Simulation summary

ordered Hf$_{0.5}$Zr$_{0.5}$O$_{2}$ (Pc) / SevenNet-l3i5 (machine-learned potential) / unit-cell volume (12 atoms): 138.6 Å³
Co3 Hf2 Re1 (P6$_{3}$/mmc) / LDA / unit cell volume (Z = 2): 162.3 Å³ / volume per atom: 13.53 Å³
Au3 Rh1 (Pm$\bar{3}$m) / LDA / unit cell volume (4 atoms): 63.57 Å³
SrPbTi2O6 (Pmm2) / CHGNet 0.3.0 (machine-learned potential) / unit cell volume: 129.5 Å³ / number of atoms in the cell: 10